{"compound": "GaPO2S2", "space_group": "P1, #1", "method": "r2SCAN", "E above hull [meV/atom]": 83, "cohesive energy [eV per atom]": 4.31, "mass density [g cm⁻³]": 2.83}
{"compound": "C4H7GaO8", "space_group": "Ibam, #72", "method": "r2SCAN+rVV10", "E above hull [meV/atom]": 104, "cohesive energy [eV per atom]": 4.70, "mass density [g cm⁻³]": 2.28}
{"compound": "C17H14N2O", "space_group": "P-1, #2", "method": "r2SCAN+rVV10", "E above hull [meV/atom]": 205, "cohesive energy [eV per atom]": 5.22, "mass density [g cm⁻³]": 1.35}
{"compound": "C20H14BrClN2O2", "space_group": "P-1, #2", "method": "r2SCAN+rVV10", "E above hull [meV/atom]": 299, "cohesive energy [eV per atom]": 5.20, "mass density [g cm⁻³]": 1.68}
{"compound": "palladium difluoride", "space_group": "Pbca, #61", "measured": "PdF2 (phase not stated): cohesive energy 3.46 eV per atom (heats of formation), density 5.76 g/cm³", "method": "r2SCAN", "E above hull [meV/atom]": 54, "cohesive energy [eV per atom]": 3.31, "mass density [g cm⁻³]": 5.74}
{"compound": "Zn4MnO5 (zinc manganese oxide)", "space_group": "Cm, #8", "method": "r2SCAN+U", "E above hull [meV/atom]": 9, "mass density [g cm⁻³]": 5.43}
{"compound": "KLi2LaI6 (potassium lithium lanthanum iodide)", "space_group": "R3, #146", "method": "r2SCAN+rVV10", "E above hull [meV/atom]": 56, "cohesive energy [eV per atom]": 3.26, "mass density [g cm⁻³]": 4.16, "formation energy E_f calculated with spin–orbit coupling (SOC) [eV per atom]": -1.531}
{"compound": "ThPu2O6", "space_group": "P-3m1", "method": "r2SCAN+U", "E above hull [meV/atom]": 10, "mass density [g cm⁻³]": 11}
{"compound": "Ca2SeAt2", "space_group": "R-3m", "method": "r2SCAN+rVV10", "E above hull [meV/atom]": 22, "mass density [g cm⁻³]": 5.46, "formation energy E_f calculated with spin–orbit coupling (SOC) [eV per atom]": -1.772}
{"compound": "NaCa2AcO4 (sodium calcium actinium oxide)", "space_group": "I4/mmm, #139", "method": "r2SCAN", "E above hull [meV/atom]": 73, "cohesive energy [eV per atom]": 5.45, "mass density [g cm⁻³]": 5.31, "formation energy E_f calculated with spin–orbit coupling (SOC) [eV per atom]": -2.936}
{"compound": "SrCa4Se5", "space_group": "C2/m", "method": "r2SCAN+rVV10", "E above hull [meV/atom]": 9, "cohesive energy [eV per atom]": 4.77, "mass density [g cm⁻³]": 4.00}
{"compound": "intermetallic LiYAuGa", "space_group": "F-43m, #216", "method": "r2SCAN", "E above hull [meV/atom]": 44, "cohesive energy [eV per atom]": 3.66, "mass density [g cm⁻³]": 8.25, "formation energy E_f calculated with spin–orbit coupling (SOC) [eV per atom]": -0.695}